Simulation summary

Formula & Symmetry & System & Theory & Remark & Result \\
\hline
monoclinic Ni$_7$Ti$_3$As$_4$ & C2/m, #12 & - & r²SCAN & - & bare intraband plasma frequency ħω_p 2.04 eV; smallest principal value of unscreened ħω_p 1.82 eV; ħω of the lowest plasmon 19.73 eV; solar energy absorption of an opaque layer 44 %; fraction of daylight transmitted by a 10-nm-thick film 20 %; width of the hyperbolic region 0.00 eV \\
Pd$_5$B$_2$ (100)/KErS$_2$ (10-14) interface & - & - & r²SCAN+rVV10 & this method failed a lab check: work of separation & work of separation (WoS) 1.24 J/m² \\
monoclinic Ni$_8$As$_2$P & C2/m, #12 & - & r²SCAN & - & mean atomic volume 11.4 Å3/atom \\
orthorhombic SnCd$_2$As$_4$ & Pnma, #62 & at 300 kelvin & r²SCAN+rVV10 & - & intragranular κ$_{lat}$ along the a axis (grain size 100 nm) 1.0 W/mK; intragrain lattice thermal conductivity along b for a grain size of 100 nm 1.8 W/mK; lattice thermal conductivity along the c axis within a single 100 nm grain 1.3 W/mK \\
Ca2CrRuO6 & No. 14 & - & r²SCAN+U & - & effective valence band density of states (300 K) 5e+20 cm^-3; energy offset ΔE to the next same-spin valence band 0.00 eV; absolute energy difference between the majority- and minority-spin VBMs 0.10 eV \\
monoclinic Nd$_2$CeLa$_3$N$_6$ & C2/m, #12 & - & r²SCAN & - & mean atoms-in-molecules (AIM) charge on La 1.74 e; mean atoms-in-molecules (AIM) charge on Ce 1.93 e; mean atoms-in-molecules (AIM) charge on Nd 1.81 e; mean atoms-in-molecules (AIM) charge on N -1.80 e \\
monoclinic BiAgO$_2$ & P2$_1$/m, #11 & - & r²SCAN+rVV10 & - & energy per unit area required to peel a layer from the bulk 27.2 meV/Å²; exfoliation energy 80 meV atom⁻¹; single-layer ionization energy (IE) 5.02 eV \\
hexagonal AlSc$_3$NiS$_7$ & P6$_3$, #173 & - & r²SCAN & - & mean atomic volume 20.1 Å3/atom \\
tetragonal Sn$_4$Zn$_3$PdBa$_2$ & P-4m2, #115 & - & r²SCAN & - & size of the Pd NMR quadrupolar coupling C$_Q$ 5.47 MHz; highest ν$_{NQR}$(Pd) 1.64 MHz \\
monoclinic Cd$_2$SrBr$_6$ & C2/m, #12 & - & r²SCAN+rVV10 & - & hole mass m$_h$ at 10 degrees from [10−1] 1.1 m_0; m$_h$* (∥ b) 3.5 m_0; hole mass m$_h$ at 13 degrees from [101] 3.7 m_0 \\
triclinic Zr$_{12}$Y$_{12}$ON$_{18}$ & P1, #1 & ISPIN = 1 & r²SCAN & - & volumetric mass density 6.27 g cm⁻³; atomization energy per atom 6.58 eV/atom; electronic DOS g(E$_F$) 0.375 per eV per atom \\
hexagonal AuNaS & P6$_3$/mmc, #194 & V$_{S}^{0}$, pure-element reservoirs, 24-atom supercell & r²SCAN+D3(BJ) & doubtful: it includes the strain energy of another functional's geometry & energy of formation 1.96 eV \\
cubic CoFeNbTi & F-43m, #216 & - & r²SCAN with spin–orbit coupling & - & local orbital moment on Ti for spin quantisation along the a axis -0.018 μ_B; local orbital moment on Nb for spin quantisation along the a axis 0.005 μ_B; local orbital moment on Fe for spin quantisation along the a axis 0.020 μ_B; local orbital moment on Co for spin quantisation along the a axis 0.049 μ_B \\
hexagonal GaHfPt$_2$ & P6$_3$/mmc, #194 & - & r²SCAN & - & heat of formation -1.08 eV/atom \\
CaYNi8C2 & P6/mmm & - & r²SCAN & - & V$_{zz}$(C) -0.06 ×10²¹ V/m²; asymmetry parameter η of the C EFG tensor 0.00 \\
tetragonal Ti$_2$Er$_2$O$_5$S$_2$ & I4/mmm, #139 & - & r²SCAN shifted to the HSE06 gap & 4f levels left out & calculated onset–gap separation (E$_{onset}$ − E$_{gap}$) 0.92 eV; direct-transition absorption onset at α = 10 × 10⁴ cm⁻¹ 3.50 eV; absorption coefficient at 589 nm from direct transitions 0.053 per μm; theoretical maximum power conversion efficiency of a 0.5 μm thick solar cell from direct absorption 6.7 % \\
tetragonal CuPdCaAs$_2$ & I-4m2, #119 & - & r²SCAN & - & real part ε$_1$ of the complex permittivity for 633 nm light -4.3; ε″(633 nm) 14 \\
NbRuSb (110)/cubic HfO$_2$ (110) junction & - & - & r²SCAN+rVV10 with HSE06 band edges & - & VBO (NbRuSb relative to HfO$_2$) 3.31 eV; CBO (NbRuSb relative to HfO$_2$) -1.13 eV \\
trigonal Au$_2$Sr$_6$N$_3$Cl & P-3m1, #164 & - & HSE06 & - & calculated band gap E$_g$ 1.29 eV \\
monoclinic AgNa$_2$F$_4$ & P2$_1$/c, #14 & - & r²SCAN & - & single-crystal elastic constant C46 2.7 GPa \\
tetragonal MnTl$_2$F$_5$ & P4/mmm, #123 & - & r²SCAN+U & - & m$_h$* along c 0.97 m_0 \\
C10H24Mn2O14 & P-1 & - & r²SCAN+rVV10 & - & E_above_hull 67 meV atom⁻¹; atomization energy per atom 4.47 eV/atom; volumetric mass density 1.85 g cm⁻³ \\
monoclinic SnCs$_2$Se$_3$ & C2/m, #12 & - & r²SCAN+rVV10 & without LO-TO splitting & top zone-centre optical mode 269 cm-1 \\
hexagonal PtMoS$_2$Se$_2$ & P-6m2, #187 & - & rVV10+SOC & - & electronic density of states near the Fermi level (within about 0.2 eV) 0.544 states/eV per atom \\
monoclinic C$_{12}$H$_{12}$Br$_2$MnN$_4$O$_2$ & C2/c, #15 & - & r²SCAN with spin–orbit coupling & - & magnetocrystalline anisotropy constant 0.079 MJ/m³; magnetic anisotropy energy (MAE) 0.18 meV per magnetic atom \\
rhombohedral In$_5$P$_3$AsSb & R3m, #160 & - & GGA-PBEsol & doubtful & Tr(κ$_L$)/3 at 300 K 8.869 W/mK; c-axis κ$_{lat}$ at 300 K 5.734 W/mK; mean κ$_{lat}$ of the monoisotopic crystal at T = 300 K 8.893 W/mK \\
Y3Ge6N11 & P4bm & - & r²SCAN & - & m$_e$* (DOS) 0.63 m_0; conduction-band effective DOS at 300 K 1.3e+19 cm^-3; ΔE to next CB 0.10 eV; effective mass of holes 2.4 m_0; valence-band density-of-states effective mass 2.7 m_0; effective valence band density of states (300 K) 1.1e+20 cm^-3 \\
orthorhombic ordered Sr$_{0.5}$Ca$_{1.5}$Sn & Pmc2$_1$, #26 & negative charge carriers (e⁻) & HSE06 with spin–orbit coupling & - & maximum S²σ/τ at 300 K 9.3 ×10¹⁰ W/(m K² s); maximum S²σ/τ at 600 K 27 ×10¹⁰ W/(m K² s); maximum S²σ/τ at 900 K 48 ×10¹⁰ W/(m K² s) \\
Li2CuSb & F-43m & - & r²SCAN & - & E_above_hull 33 meV atom⁻¹; atomization energy per atom 2.87 eV/atom; volumetric mass density 5.30 g cm⁻³; ΔE$_f$ with SOC -0.474 eV/atom \\
tetragonal Co$_{12}$Ge$_4$C & P4/mmm, #123 & - & r²SCAN with spin–orbit coupling & - & spin magnetisation 0.88 T \\
cubic AlNa$_3$P$_3$O$_9$N & P2$_1$3, #198 & - & r²SCAN & - & nearest-neighbour P–O distance 1.50 Å; nearest-neighbour P–N distance 1.71 Å; nearest-neighbour Al–O distance 1.89 Å; nearest-neighbour Na–O distance 2.32 Å \\
La4PtCTe2 & R-3m & (01-18) surface & r²SCAN & - & work function 3.12 eV \\